DFT results

At the HSE06 level, rhombohedral NaCeTi2O6 [R32] shows a calculated bandgap energy of 2.08 eV. At the r²SCAN + spin-orbit coupling level, electrons in MgZnSeS [R3m] shows a (S²σ/τ)_max at T = 300 K of 1.7 ×10¹⁰ W/(m K² s), a (S²σ/τ)_max at T = 600 K of 4.8 ×10¹⁰ W/(m K² s) and a (S²σ/τ)_max at T = 900 K of 8.6 ×10¹⁰ W/(m K² s). According to r²SCAN with HSE06 band edges, a beryllium self-interstitial (Be_{i}) in monoclinic ZnBe2Se3 [Cc] (remark: further charges may be stable) has a spectral width of the emission at T = 300 K (h⁺ capture, initial q = +1) of 0.55 eV. At the Boltzmann equation in r²SCAN+rVV10, with S's mass set to 79 level, tetragonal MgHgCd2S4 [I-42m] (temperature: 300, mass of: S, mass: 79.0) shows a κ_l,avg (300 K, BTE, r2SCAN, mass of one element modified) of 1.85 W m⁻¹ K⁻¹, a largest eigenvalue of κ_lat (r2SCAN, phonon BTE, T = 300 K, one element's mass altered) of 1.93 W m⁻¹ K⁻¹, a minimum over directions of the lattice thermal conductivity κ_l at 300 K from r2SCAN Boltzmann transport with mass substitution on one element of 1.70 W m⁻¹ K⁻¹, a ratio of κ_ph along the most conductive direction to that along the least conductive at 300 K with one element assigned a different mass (Boltzmann transport, r²SCAN meta-GGA) of 1.14, a mean phonon thermal conductivity of the isotopically pure crystal at 300 K from the Boltzmann transport equation in r2SCAN, with the mass of one element altered of 1.87 W m⁻¹ K⁻¹ and a mean relative phonon linewidth at 300 K (BTE, r2SCAN, one element's mass changed) of 3.08 %. According to r2SCAN, tetragonal YPd7Ga2 [I4/mmm] has an atomic volume of 16.6 Å3/atom. At the r²SCAN with hybrid band edges level, amorphous LaO0.91N0.39 deposited on GaAs (remark: a learned potential made the glass; this method failed its lab check) shows an electron tunneling barrier of 0.807 eV and a hole tunneling barrier of 0.76 eV. At the PBEsol level, trigonal YScInN3 [P3m1] shows a polycrystalline shear modulus in the Voigt-Reuss-Hill approximation of 106.0 GPa, a Hill-averaged Young's modulus of 267.0 GPa, a C11 of 355.2 GPa, a C12 of 112.6 GPa and a C13 of 97.66 GPa. According to r2SCAN, ZnTiO3 [R-3c] has a CBM effective mass of 1.30 m_e. According to PET-MAD-S 1.6 (machine-learned potential), TiNbSn2As2 [P4mm] (+1.5% biaxial strain in the (001) plane) has an atomic volume of 20.4 Å3/atom. At the optB86b-vdW level, orthorhombic TiVTa2O8 [Imm2] shows a net magnetic moment μ of 0.25 Bohr magnetons per atom. According to r²SCAN+D3(BJ), In3B5N5P3 [P3m1] has an atomic volume of 12.1 Å3/atom. At the r²SCAN+U level, orthorhombic Sr2Fe2O5 [Fmmm] shows a main component V_zz of the EFG tensor at Sr of -5.56 ×10²¹ V/m², an EFG asymmetry (Sr) of 0.24, an absolute value of eQV_zz/h at the strontium nucleus of 41.0 MHz and a highest nuclear quadrupole resonance frequency of strontium of 6.80 MHz.